Simulation summary

compound	symmetry	functional	result
Al2PSb	P3m1	r2SCAN meta-GGA	volume of the conventional unit cell (4 atoms) 98.89 Å³
HfW	Fd-3m	HSE06 hybrid DFT	volume of the conventional unit cell 291.9 Å³; number of formula units Z 8; volume per atom 18.24 Å³